crystal, symmetry, system, functional, result
tetragonal NbRuAl2, I-4m2, -, DFT-PBEsol, wavenumber of the lowest-lying optical phonon at the Brillouin zone centre (negative if imaginary) 139.2 1/cm
PbSb2O6, P-31m, at 6 GPa, DFT-PBEsol, wavenumber of the lowest-lying optical phonon at the Brillouin zone centre (negative if imaginary) 91.62 1/cm; orientation-averaged phonon thermal conductivity at 300 K 7.788 W m-1 K-1; κ_lat ⊥ c at 300 K 8.926 W m-1 K-1; c-axis lattice thermal conductivity at 300 K 5.513 W m-1 K-1; lattice thermal conductivity (κxx + κyy + κzz)/3 at 300 K with one isotope per element 7.817 W m-1 K-1
VNbCN, P3m1, -, PET-MAD-S 1.6 (machine-learned potential), wavenumber of the lowest-lying optical phonon at the Brillouin zone centre (negative if imaginary) 198.7 1/cm
ZrTaCN, P3m1, -, DFT-PBEsol, wavenumber of the lowest-lying optical phonon at the Brillouin zone centre (negative if imaginary) 168.3 1/cm; 300 K lattice-scattering resistivity in the basal plane 25.85 μΩ cm; c-axis resistivity due to electron-phonon scattering at 300 K 12.35 μΩ cm; EPC constant λ 0.330; electron mean free path at 300 K 10.90 nm
In2AlN3, I-4m2, +1.2% uniaxial strain along [001], DFT-PBEsol, wavenumber of the lowest-lying optical phonon at the Brillouin zone centre (negative if imaginary) 101.2 1/cm; orientation-averaged phonon thermal conductivity at 300 K 70.48 W m-1 K-1; κ_lat ⊥ c at 300 K 81.85 W m-1 K-1; lattice thermal conductivity (κxx + κyy + κzz)/3 at 300 K with one isotope per element 71.06 W m-1 K-1
cubic LiIn2Ge, Fm-3m, -, PET-MAD-S 1.6 (machine-learned potential), wavenumber of the lowest-lying optical phonon at the Brillouin zone centre (negative if imaginary) 53.36 1/cm
Ba2TiNbO6, P4/mmm, -, MACE-MPA-0 (machine-learned potential), wavenumber of the lowest-lying optical phonon at the Brillouin zone centre (negative if imaginary) -98.61 1/cm
HfWVC2, R3m, -, SevenNet-0 (machine-learned potential), wavenumber of the lowest-lying optical phonon at the Brillouin zone centre (negative if imaginary) 84.85 1/cm